DFT results

At the r2SCAN+rVV10 level, a-Se-Ge-Sb (18 at.% Ge and 17 at.% Sb, balance Se) (remark: a learned potential made the glass) shows a material density of 4.614 g/cm^3, an elastic modulus of 16.584 GPa, a ⟨CN⟩ of 2.583, a bond length (mean) of 2.485 angstrom and a formation energy per atom (E<sub>form</sub>) of -0.195 eV atom⁻¹.

According to r2SCAN+rVV10, monoclinic MoTeSe (space group Pm) has a D<sub>calc</sub> of 7.10 g/cm^3, an E<sub>compound</sub> − E<sub>competing</sub> phases of 18 meV atom⁻¹ and an E<sub>coh</sub> of 4.25 eV atom⁻¹.

According to r2SCAN+rVV10, a-Sb-Se-Te (35 at.% Se and 23 at.% Te, balance Sb) (remark: a learned potential made the glass) has a material density of 5.52 g/cm^3.

According to GGA-PBEsol, tetragonal FeNi<sub>4</sub>Ge<sub>3</sub> (space group P4/mmm) has a D<sub>calc</sub> of 8.715 g/cm^3, an avg. NN distance r<sub>NN</sub> of 2.494 angstrom, a length of lattice vector a of 3.013 angstrom, a lattice parameter c of 10.67 angstrom and an average Ni-site bond length (14 nearest neighbors) of 2.679 angstrom.

At the r²SCAN level, orthorhombic HfIr (space group Cmcm) shows a D<sub>calc</sub> of 17.33 g/cm^3, an E<sub>coh</sub> of 7.74 eV atom⁻¹ and a Fermi-level density of states of 0.507 per eV per atom.

At the r²SCAN level, PbAl2ZrO6 (space group R32) shows a D<sub>calc</sub> of 7.122 g/cm^3, an avg. NN distance r<sub>NN</sub> of 1.972 angstrom, a length of lattice vector a of 5.296 angstrom, a lattice parameter c of 12.91 angstrom and an average Pb-site bond length (12 nearest neighbors) of 2.675 angstrom.

At the GGA-PBEsol level, tetragonal VAu<sub>7</sub> (space group I4/mmm) shows a D<sub>calc</sub> of 17.80 g/cm^3, an avg. NN distance r<sub>NN</sub> of 2.832 angstrom, a length of lattice vector a of 4.090 angstrom, a lattice parameter c of 15.94 angstrom and an average Au-site bond length (12 nearest neighbors) of 2.872 angstrom.

According to GGA-PBEsol, tetragonal BaAuP (space group I4<sub>1</sub>md) has a D<sub>calc</sub> of 8.228 g/cm^3, an avg. NN distance r<sub>NN</sub> of 2.788 angstrom, a length of lattice vector a of 4.424 angstrom, a lattice parameter c of 15.07 angstrom and an average Au-site bond length (3 nearest neighbors) of 2.533 angstrom.

At the r2SCAN+D4 level, monoclinic Ta<sub>2</sub>Sb<sub>3</sub>S<sub>4</sub> (space group P2<sub>1</sub>/m) shows a D<sub>calc</sub> of 6.91 g/cm^3, an E<sub>compound</sub> − E<sub>competing</sub> phases of 34 meV atom⁻¹ and a Fermi-level density of states of 0.37 per eV per atom.

According to r²SCAN, monoclinic CuAlTeS (space group Cc) has a D<sub>calc</sub> of 4.62 g/cm^3, an E<sub>compound</sub> − E<sub>competing</sub> phases of 45 meV atom⁻¹ and an E<sub>coh</sub> of 3.83 eV atom⁻¹.

According to r²SCAN, rhombohedral Zn<sub>15</sub>Hf<sub>16</sub>GeO<sub>48</sub> (space group R3) has a D<sub>calc</sub> of 8.34 g/cm^3, an E<sub>compound</sub> − E<sub>competing</sub> phases of 96 meV atom⁻¹ and an E<sub>coh</sub> of 6.14 eV atom⁻¹.

According to r²SCAN, MnIr2 (space group C2/m) has a D<sub>calc</sub> of 17.37 g/cm^3, an E<sub>compound</sub> − E<sub>competing</sub> phases of 45 meV atom⁻¹, an E<sub>coh</sub> of 6.11 eV atom⁻¹ and a Fermi-level density of states of 0.74 per eV per atom.

At the r2SCAN+rVV10 level, monoclinic Hf<sub>3</sub>PtS<sub>6</sub>Se<sub>2</sub> (space group C2/m) shows a D<sub>calc</sub> of 6.797 g/cm^3, an avg. NN distance r<sub>NN</sub> of 2.503 angstrom, a length of lattice vector a of 24.13 angstrom, a unit-cell parameter b of 3.638 angstrom, a lattice parameter c of 6.206 angstrom and a β angle of the conventional unit cell of 104.2 degrees.

According to r²SCAN, orthorhombic V<sub>2</sub>ZnO (space group Cmcm) has a D<sub>calc</sub> of 6.869 g/cm^3, an avg. NN distance r<sub>NN</sub> of 2.139 angstrom, a length of lattice vector a of 2.623 angstrom, a unit-cell parameter b of 16.66 angstrom, a lattice parameter c of 4.057 angstrom and an average distance from the V site to its first coordination shell of 2.073 angstrom.

At the r2SCAN+rVV10 level, a-Ta-Sc-O (cation ratio Ta:Sc = 88:12) (remark: a learned potential made the glass) shows a material density of 7.29 g/cm^3.

At the r2SCAN+U level, Sr4MnTaO8 (space group Cmmm) shows a D<sub>calc</sub> of 5.97 g/cm^3.